| Compound | Space group | Case | Method | Remark | Result |
|---|---|---|---|---|---|
| orthorhombic LaV2O6(IO3) | Pbcm | N_O, site 4d at 0.46 0.78 0.25 | HSE06 | further charges may be stable | (3+/2+) level relative to the valence band maximum 1.09 eV; (3+/2+) level's depth below the conduction band minimum 2.86 eV; (2+/1+) level relative to the valence band maximum 1.29 eV; (2+/1+) level's depth below the conduction band minimum 2.66 eV; (1+/1-) level relative to the valence band maximum 1.87 eV; (1+/1-) level's depth below the conduction band minimum 2.08 eV |
| tetragonal Fe5Al2Ge | I4/mmm | - | r2SCAN | - | elastic shear modulus 72 GPa; Young's modulus 186 GPa |
| 3R-MoS2 | R3m | +2.4% shear strain between [1-100] and [0001] | PET-OMat-S+D3(BJ) (machine-learned potential) | - | lowest zone-centre optic mode frequency (negative when imaginary) 283.1 cm⁻¹ |
| RbKAs2S4 | C2 | - | r2SCAN+rVV10 | - | theoretical minimum vertical gap between the valence and conduction bands 2.06 eV |
| tetragonal Zr4NiGe | I422 | C_i^{×}, 24-atom cell | LDA | - | N(E) within ~0.4 eV of E_F 1.028 states/eV per atom |
| Cs2AgRhCl6 | Fm-3m | - | HSE06 | - | theoretical smallest direct gap 2.328 eV; hole effective mass (harmonic mean over directions) 3.296 m0 |
| tetragonal PbSiGe6 | I-4 | +2% biaxial strain in the (001) plane | PET-OMAD-S (machine-learned potential) | - | strain energy 5.067 meV per atom; half-trace of the in-plane stress tensor (compression negative) 1.654 GPa |
| Mg6Rh5Ga | Immm | - | r2SCAN | - | unscreened free-electron (Drude) plasma energy 4.36 eV; lowest principal unscreened plasma frequency 3.94 eV; energy of the lowest-lying plasmon 14.96 eV; plasmonic FOM (−Re ε/Im ε) at 633 nm 0.60; solar absorptance of an opaque sample 35 %; daylight transmission at 10 nm thickness 28 % |
| Ca2Sb | I4/mmm | - | r2SCAN+rVV10 with HSE06 band edges | - | p-type pinning level above the valence band edge -0.56 eV; n-type doping limit below the CBM -0.65 eV |
| C3H6CdO6 | C2/c | - | r2SCAN+rVV10 | - | effective electron mass in the b direction 1.5 m0; electron eff. mass (9° off the (100) normal) 2.6 m0; electron effective mass along a direction 9° from [001] 3.5 m0 |
| tetragonal GeP | - | - | HISS | - | N(E) within ~0.4 eV of E_F 0.204 states/eV per atom |
| triclinic Rb2TaTe3 | P-1 | - | r2SCAN+rVV10 | - | electron band mass 2.60 m0 |
| tetragonal Y3MgIn2 | P4/mmm | - | r2SCAN | - | Y 4d partial density of states at the Fermi level per eV per Y atom 0.88; In 5s partial density of states at the Fermi level per eV per In atom 0.024; In 5p partial density of states at the Fermi level per eV per In atom 0.20 |
| triclinic Sm(NH2SO3)3·2H2O | P-1 | - | r2SCAN+rVV10 | - | electron band mass 0.85 m0 |
| tetragonal Cs2InCl5 | P4/mmm | - | PBEsol+D3(BJ) | doubtful: it includes the strain energy of another functional's geometry | E_f -1.76 eV per atom |
| La2Y2S3 | C2/m | - | r2SCAN+rVV10 | - | elastic stiffness constant C46 -15.0 GPa |
| tetragonal LaIr2Ga2(101) surface | I4/mmm | terminated by half a layer of La over Ir | r2SCAN | - | direction-averaged surface stress (tensile positive) 0.1 N/m |
| V3Mn | P4/mmm | - | PET-OMat-S (machine-learned potential) | - | bulk modulus 201 GPa |
| NaCaBeCl5 | C2/c | - | r2SCAN+rVV10 | - | number of 3p electrons per chlorine atom in filled states 5.6; occupied Cl 3p band centre relative to the VBM -1.37 eV |
| cubic GaAs (110)/tetragonal AlInP2 (112) [zincblende (110)] junction, coincidence cell 2 | - | - | r2SCAN+rVV10 | - | interface separation work (W_sep) 1.84 J m⁻²; shortest interatomic distance across the interface 2.36 Å; interfacial dipole 0.05 eV |
| tetragonal WNiPt6 | I4/mmm | - | r2SCAN | - | real part of the dielectric function at 633 nm -11; ε_2 at 633 nm 32 |
| In2Nb3HS6 | P-3c1 | face: (0 0 1) | r2SCAN+rVV10 | - | A({0001})/A_total from the Wulff construction 66 % |
| wurtz-stannite Ag2CdGeS4 | - | - | r2SCAN | - | elastic stiffness constant C11 77.2 GPa; elastic stiffness constant C12 47.1 GPa; elastic stiffness constant C13 40.3 GPa; elastic stiffness constant C22 80.7 GPa; elastic stiffness constant C23 49.6 GPa; elastic stiffness constant C33 100 GPa |
| tetragonal CeBiOS2 | P4/nmm | - | r2SCAN+rVV10 | - | DOS at the Fermi level 0.73 per eV per atom |
| trigonal ordered YMg0.5Zn1.5 | P-3m1 | - | r2SCAN | - | elastic shear modulus 36.5 GPa; Young's modulus 92.1 GPa; Poisson ratio 0.26; density ρ 5.31 g/cm³; K 64.0 GPa; universal anisotropy index (5G_V/G_R + K_V/K_R − 6) 0.42 |
| La2YCoBi | P4/mmm | - | r2SCAN+rVV10 | - | position of the reflectivity dip 490 nm; reflectance at the dip minimum 42 % |
| chalcopyrite In0.5Ga0.5P | - | Sn_In, in the growth that favours it most | r2SCAN with HSE06 band edges | further charges may be stable | formation energy with the Fermi level at midgap 0.20 eV |
| orthorhombic V13W3 | Amm2 | - | r2SCAN | - | plasma frequency 6.63 eV; root-mean-square Fermi velocity 4.05 ×10⁵ m/s; interconnect figure of merit ρλ 4.81 ×10⁻¹⁶ Ω m²; smallest principal plasma frequency 6.60 eV; ω_p,max 6.67 eV; figure of merit ρλ along the optimal transport axis 4.80 ×10⁻¹⁶ Ω m² |
| orthorhombic La2ScHfPt2 | Ibam | - | r2SCAN | - | L* 78; CIE a* -3; color parameter b* 7; C* 8 |
| As_Si substitutional defect at the interface of beta-Si3N4 on Si(111) | - | 1.95×10¹⁴ per cm² | r2SCAN | another sort of site lies lower; an idealized interface; this method failed its lab check | ΔE_seg (bulk Si → interface) -0.29 eV; segregation energy from bulk β-Si3N4 -5.93 eV; ΔE_part = E_bulk(β-Si3N4) − E_bulk(Si) 5.64 eV; upward shift of the Si3N4 band edges relative to silicon caused by the dopant 0.04 eV |
| trigonal Ti2Sn3S7Se3 | P3m1 | - | r2SCAN+D3(BJ) | - | lowest zone-centre optic mode frequency (negative when imaginary) 14.99 cm⁻¹ |
| L12-ordered NiPd3 | - | - | PBEsol+DMFT at 600 K with a fixed double counting, paramagnetic | - | DMFT gap in the paramagnetic phase 0.0 eV; largest unscreened (instantaneous) local moment along one axis within DMFT 1.07 μ_B; largest persistent on-site moment along one axis in the paramagnetic DMFT solution 0.73 μ_B |